Computed values

Calculations on a C-for-N substitution ($\mathrm{C_{N}}$) in Ba$_3$Ca$_2$Si$_2$N$_6$ (space group C2/c, no. 15) (Wyckoff site 8f, x = 0.21, y = 0.09, z = 0.45) with r2SCAN with HSE06 band edges yield a ZPL of the conduction-band-to-defect transition (initial charge state 0) of 1.33 eV, a lattice reorganization energy λ (e⁻ capture, initial q = 0) of 0.49 eV, a mean phonon energy ħω for electron capture at q = 0 of 67 meV, a lower bound to the Huang-Rhys S factor for electron capture at a centre in charge state 0 of 7.3, a classical NMP barrier (e⁻ capture, initial charge state 0) of 0.35 eV and an emission peak energy for radiative electron capture in charge state 0 of 0.83 eV.
With r2SCAN meta-GGA, we obtain for ordered V$_3$Sn$_{0.5}$Ge$_{0.5}$ (space group Pm$\bar{3}$, no. 200) a magnetisation μ$_{0M}$ of 0.087 T and a spin polarisation P(E$_F$) of -26 %.
With r2SCAN meta-GGA, we obtain for LaAg$_2$Al$_5$ (space group Immm, no. 71) an average volume per atom of 19.5 Å^3/atom.
Calculations on Fm-3m Pt(111) on P63/mmc NbSe2(0001) with r2SCAN+rVV10 yield an ideal work of separation of 1.52 J m⁻², a minimum interfacial distance of 2.39 angstrom and a work function difference (Pt minus NbSe$_2$) of 0.0919 eV.
Calculations on Ag$_3$AlTe$_3$ (space group P2$_1$/c, no. 14) with r2SCAN+rVV10 yield an E above hull of 98 meV/atom, an atomisation energy per atom of 3.13 eV per atom, a mass per unit volume of 6.07 g/cm^3 and a ΔE$_f$ with SOC of -0.156 eV per atom.
With r2SCAN with HSE06 band edges, we obtain for N on O's site in Bi6MgO8(SO4)2 (space group C2) (site 4c at 0.12 0.68 0.17, in the growth that favours it most) a charge-state +3 formation energy (E$_F$ at the VB maximum) of -0.35 eV, a charge-state +2 formation energy (E$_F$ at the VB maximum) of 0.03 eV, a charge-state 0 formation energy (E$_F$ at the VB maximum) of 3.49 eV and a charge-state -1 formation energy (E$_F$ at the VB maximum) of 4.86 eV.
With LAK, we obtain for CaBiO$_2$Cl (space group P2$_1$/m, no. 11) (remark: doubtful: it includes the strain energy of another functional's geometry) a heat of formation of -2.31 eV per atom.
Calculations on La$_2$Ga$_2$Al$_5$ (space group P4/mmm, no. 123) with r2SCAN meta-GGA yield a per-atom electron population of the occupied La(5d) states of 2.6, an E$_F$-referenced center of mass of the occupied La 5d partial DOS of -2.28 eV, a per-atom electron population of the occupied La(4f) states of 0.1, an E$_F$-referenced center of mass of the occupied La 4f partial DOS of -1.45 eV, a per-atom electron population of the occupied Ga(4s) states of 1.0 and an E$_F$-referenced center of mass of the occupied Ga 4s partial DOS of -7.07 eV.